Calculated properties

According to r2SCAN+rVV10, Zr2Ni2Si3 [Cmcm] has a work of adhesion to Cu(111) by r2SCAN+rVV10 of 2.87 J/m², an energy of the interface with Cu(111) by r2SCAN+rVV10 of 0.68 J/m² and a wetting ratio with Cu(111) by r2SCAN+rVV10 of 0.77.